{"formula": "amorphous BKSiOx (B:K:Si = 66:18:16)", "xc": "r²SCAN+rVV10", "remark": "a learned potential made the glass", "S_vib(300 K) [k_B per atom]": 1.85, "vibrational zero-point energy [meV per atom]": 115}
{"formula": "amorphous Fe39B25Co21Y15", "xc": "r2SCAN meta-GGA", "remark": "a learned potential made the glass", "S_vib(300 K) [k_B per atom]": 3.18, "vibrational zero-point energy [meV per atom]": 48.9}
{"formula": "amorphous SiLaOx (Si:La = 75:25)", "xc": "r²SCAN+rVV10", "remark": "a learned potential made the glass", "S_vib(300 K) [k_B per atom]": 2.03, "vibrational zero-point energy [meV per atom]": 92.6}
{"formula": "amorphous Ge–Te–Se (23 at.% Ge, 38 at.% Te and 39 at.% Se)", "xc": "r²SCAN+rVV10", "remark": "a learned potential made the glass", "S_vib(300 K) [k_B per atom]": 5.33, "vibrational zero-point energy [meV per atom]": 24.0}